Calculated properties

compound & symmetry & functional & remark & result \\
\hline
Sr$_{2}$AgAuGe$_{2}$ & P$\bar{6}$m2, hexagonal & r²SCAN & - & unit cell volume 154.0 Å³; number of atoms in the cell 6; volume per atom 25.67 Å³ \\
GaSi11 & Cm & LDA & - & unit-cell volume 359.4 Å³; number of atoms in the cell 24; volume per atom 14.98 Å³ \\
MgAg$_{2}$SiS$_{4}$ & P$\bar{4}$2m, tetragonal & PET-OMat-S (machine-learned potential) & - & cell volume 176.8 Å³; number of formula units Z 1 \\
ZrNb2W & P4/mmm & GGA-PBEsol & - & unit cell volume (4 atoms) 72.00 Å³ \\
Gd$_{3}$Cu$_{2}$Al$_{3}$O$_{12}$ & Ia$\bar{3}$d, cubic & r²SCAN+U & - & unit-cell volume (160 atoms) 1826 Å³ \\
MoAl$_{2}$ & I4/mmm, tetragonal & GGA-PBE & - & unit cell volume 92.92 Å³; number of formula units Z 2; volume per atom 15.49 Å³ \\
InBP$_{2}$ & R3m, rhombohedral & PET-MAD-S 1.6 (machine-learned potential) & - & cell volume V (hexagonal axes, Z = 3) 217.9 Å³ \\
orthorhombic sodium chromate & - & GGA-PBE & - & unit cell volume (28 atoms) 401.8 Å³ \\
TiRuPtAl & P4mm, tetragonal & vdW-DF-cx & - & conventional cell volume 57.87 Å³; number of formula units Z 1 \\
Ni$_{2}$PdPt$_{8}$ & C2/m, monoclinic & r²SCAN & - & volume of the conventional unit cell (Z = 2) 320.3 Å³ \\
ZnCu$_{3}$O$_{4}$ & Pmm2, orthorhombic & rVV10 & doubtful & volume of the conventional unit cell 90.78 Å³; number of atoms in the cell 8 \\
GeHfO$_{4}$ & Cmmm, orthorhombic & GGA-PBE & - & cell volume V (12 atoms) 136.4 Å³; volume per atom 11.37 Å³ \\
wurtzite-stannite Li$_{2}$CdGeS$_{4}$ & - & GGA-PBEsol & - & unit cell volume 337.7 Å³; number of atoms in the cell 16 \\
In$_{2}$GaS$_{4}$ & P3m1, trigonal & PBE+D3(BJ) & - & conventional cell volume 167.2 Å³; number of atoms in the cell 7 \\
MnRhCoGe & F-43m & LDA & - & volume of the conventional unit cell 194.3 Å³; number of formula units Z 4 \\
rock-salt strontium sulfide & - & PET-OMat-S+D3(BJ) (machine-learned potential) & - & cell volume (Z = 4) 215.0 Å³ \\